Computed values

Within DFT-LDA, Sn7Si9 (R3m) is found to have a volume of the conventional unit cell (hexagonal axes) of 1200 Å³, a number of formula units Z of 3 and a volume per atom of 25.00 Å³.
Cu2NdPrO2S2 (P4mm) was studied in DFT (r2SCAN), where its unit-cell volume equals 131.7 Å³, its number of formula units Z equals 1 and its volume per atom equals 16.46 Å³.
Th2Rh2O7 (Fd-3m) was studied in DFT (r2SCAN), where its unit cell volume (88 atoms) equals 1143 Å³.
ice IX (water) was studied in DFT (r2SCAN), where its unit cell volume (36 atoms) equals 293.0 Å³.
Within DFT (r2SCAN), SnZnSe (R3m) (remark: doubtful: it relaxed to a cell whose proportions differ from the given one's by over 8%) is found to have a unit-cell volume (hexagonal axes, 9 atoms) of 303.3 Å³.
GaAuZr4N2 (P-6m2) was studied in r²SCAN+SOC, where its conventional cell volume (Z = 1) equals 130.3 Å³.
Within DFT (r2SCAN), Er4Ni3Ga (Pmm2) is found to have a unit cell volume (8 atoms) of 159.0 Å³.
Hg3SeTe2 (C222) was studied in PET-OMat-S (machine-learned potential), where its conventional cell volume (Z = 2) equals 371.7 Å³ and its volume per atom equals 30.98 Å³.
ordered Ga0.5Al0.5P (P-4m2) was studied in DFT (r2SCAN), where its conventional cell volume (4 atoms) equals 82.33 Å³.
Within r²SCAN+rVV10, Lu2BaO4 (Cmcm) is found to have a volume of the conventional unit cell (Z = 4) of 415.2 Å³.
Within PET-OMat-S (machine-learned potential), IrCoRu2Si8 (R3m) is found to have a volume of the unit cell (hexagonal axes, 36 atoms) of 531.2 Å³.
beta-K2SO4-type cesium selenate was studied in DFT (r2SCAN), where its volume of the unit cell equals 611.5 Å³ and its number of atoms in the cell equals 28.
Within vdW-DF-C09, BaH2 (Pnma) is found to have a unit cell volume of 214.3 Å³, a number of formula units Z of 4 and a volume per atom of 17.86 Å³.
AlNbN2 (P3m1) was studied in PET-OMat-S (machine-learned potential), where its volume of the unit cell equals 48.19 Å³ and its number of atoms in the cell equals 4.
CsMoO11N3 (C2) was studied in DFT (r2SCAN), where its volume of the unit cell (64 atoms) equals 997.8 Å³.
AsSCl (P6_3mc) was studied in PET-MAD-S 1.6+D3(BJ) (machine-learned potential), where its conventional cell volume (6 atoms) equals 133.9 Å³ and its volume per atom equals 22.32 Å³.
NiAl7 (Fm-3m) was studied in vdW-DF-C09, where its unit cell volume equals 482.3 Å³, its number of formula units Z equals 4 and its volume per atom equals 15.07 Å³.
Within DFT (r2SCAN), Cu2Y3La (P4/mmm) is found to have a unit cell volume (6 atoms) of 153.8 Å³.
Rh3Y2Ge (R-3m) was studied in DFT (r2SCAN), where its cell volume (hexagonal axes, 18 atoms) equals 317.7 Å³.
Within r²SCAN+rVV10, MgLiFrS2 (I-4m2) is found to have a unit cell volume (Z = 2) of 250.4 Å³ and a volume per atom of 25.04 Å³.
2H delafossite copper indium oxide was studied in DFT (PBE), where its cell volume (Z = 2) equals 113.8 Å³ and its volume per atom equals 14.23 Å³.
InCuSiTe4 (I-4) was studied in PBEsol+D3(BJ), where its volume of the unit cell equals 399.5 Å³ and its number of formula units Z equals 2.
ordered Cs1.5Li0.5US3 (C2/m) was studied in r²SCAN+rVV10, where its volume of the unit cell (24 atoms) equals 690.2 Å³.
Na2H6SeSO10 (P1) was studied in DFT (PBEsol), where its cell volume V (Z = 1) equals 224.3 Å³.